First-principles data

DFT-PBEsol run on Al₃N₂P (P3m1, trigonal), shear strain of +4.5% between the [0001] and [112̄0] directions finished: density of states within about 0.4 eV of the Fermi energy = 0.070 states/eV per atom, E_strained − E_unstrained = 4.781 meV per atom, shear stress τ = 2.562 GPa
DFT-r2SCAN run on ordered Mg₀.₅Zn₀.₅La (Fm3̄m, cubic), V_Mg⁰, 32 atoms per supercell finished: density of states within about 0.4 eV of the Fermi energy = 0.980 states/eV per atom
DFT-HSE06 run on TiNb₃C₂Ge₂ (P3m1, trigonal), Ti_Nb⁰ (site 2 of 3), 32 atoms per supercell finished: density of states within about 0.4 eV of the Fermi energy = 0.384 states/eV per atom
DFT-r2SCAN run on Zr₅Ge₃ (P6₃/mcm, hexagonal), Sb_Ge, 1 in every 12 substituted finished: density of states within about 0.4 eV of the Fermi energy = 0.518 states/eV per atom
DFT (LDA) run on MoNiCuAl (P4mm) finished: density of states within about 0.4 eV of the Fermi energy = 0.547 states/eV per atom
HISS run on AlTi₂C MAX phase, Mn_Al, 25% Mn-doped finished: density of states within about 0.4 eV of the Fermi energy = 0.299 states/eV per atom, degree of spin polarisation around EF = 9.37 %, net spin magnetic moment per cell = 3.411 μ_B, largest on-site spin moment = 4.343 μ_B
optB88-vdW run on Rh3Pd2PtO6 (C2/m) finished: density of states within about 0.4 eV of the Fermi energy = 0.258 states/eV per atom
DFT-PBEsol run on Ag₁₅Pt (P6̄m2, hexagonal) finished: density of states within about 0.4 eV of the Fermi energy = 0.310 states/eV per atom
MS-PBEl run on Al₃FeRu₄ (P4/mmm, tetragonal), -2.25% [001] uniaxial strain finished: density of states within about 0.4 eV of the Fermi energy = 0.577 states/eV per atom, largest on-site spin moment = 2.331 μ_B
DFT-PBEsol run on Ni₃Co₃IrMo (P4̄m2, tetragonal) finished: density of states within about 0.4 eV of the Fermi energy = 1.347 states/eV per atom, degree of spin polarisation around EF = -14.25 %, largest on-site spin moment = 0.875 μ_B
HISS run on D019 YMg₃ finished: density of states within about 0.4 eV of the Fermi energy = 0.590 states/eV per atom
DFT-r2SCAN run on RhNiMnTa (I4̄m2, tetragonal) finished: density of states within about 0.4 eV of the Fermi energy = 0.714 states/eV per atom, largest on-site spin moment = 3.254 μ_B
rVV10 run on ordered SnS₁.₅Te₀.₅ (Pmn2₁, orthorhombic) finished: density of states within about 0.4 eV of the Fermi energy = 0.221 states/eV per atom, max. Γ phonon freq. (computed cell) = 294.1 cm⁻¹
DFT-r2SCAN run on Ga₄Fe₄Y₃ (I4̄3m, cubic) finished: density of states within about 0.4 eV of the Fermi energy = 0.688 states/eV per atom, degree of spin polarisation around EF = -5.27 %, largest on-site spin moment = 2.153 μ_B
DFT-PBEsol run on ordered Y₃CuAl₀.₅In₁.₅ (I4mm, tetragonal) finished: density of states within about 0.4 eV of the Fermi energy = 0.708 states/eV per atom, arithmetic mean of the Voigt and Reuss shear moduli = 35.22 GPa, Hill-averaged Young's modulus = 90.28 GPa, single-crystal elastic constant C11 = 118.4 GPa, single-crystal elastic constant C12 = 27.68 GPa, single-crystal elastic constant C13 = 57.81 GPa
DFT-PBEsol run on PdMg₁₁Ca (C2/m, monoclinic), V_Mg⁰ (next to 1 Ca, 12 Mg and 1 Pd), 52 atoms per supercell finished: density of states within about 0.4 eV of the Fermi energy = 0.492 states/eV per atom
DFT-r2SCAN run on Ni₁₂Pt₃Fe (I4/mmm, tetragonal), V_Pt⁰ (site 2 of 2), 32 atoms per supercell finished: density of states within about 0.4 eV of the Fermi energy = 0.934 states/eV per atom, degree of spin polarisation around EF = -66.74 %, net spin magnetic moment per cell = 26.63 μ_B, largest on-site spin moment = 3.288 μ_B
DFT-HSE06 run on PtNi3S6 (R3) finished: density of states within about 0.4 eV of the Fermi energy = 0.442 states/eV per atom
v2-sregTM run on AlTaMg₂B₈ (P6/mmm, hexagonal), V_Al⁰, 48 atoms per supercell finished: density of states within about 0.4 eV of the Fermi energy = 0.199 states/eV per atom
DFT-r2SCAN run on Hf2MoCo6Al3 (P4/mmm) finished: density of states within about 0.4 eV of the Fermi energy = 0.333 states/eV per atom, degree of spin polarisation around EF = 57.68 %, largest on-site spin moment = 1.391 μ_B
WC run on TiScGe (P4/nmm, tetragonal) finished: density of states within about 0.4 eV of the Fermi energy = 0.896 states/eV per atom
optB86b-vdW run on AlScYMg (F4̄3m, cubic), Hf_Y, 1 in every 8 substituted finished: density of states within about 0.4 eV of the Fermi energy = 0.672 states/eV per atom
DFT-r2SCAN run on AlTi₂HfN (Cmcm, orthorhombic), Bᵢ⁰, 30 atoms per supercell finished: density of states within about 0.4 eV of the Fermi energy = 0.509 states/eV per atom
DFT-PBEsol run on RuMn3S6 (R-3), Zn substituting for Mn (site 1 of 2), 1 in 9 (remark: not the ground state) finished: density of states within about 0.4 eV of the Fermi energy = 0.558 states/eV per atom, degree of spin polarisation around EF = -16.52 %, net spin magnetic moment per cell = 19.94 μ_B, largest on-site spin moment = 2.513 μ_B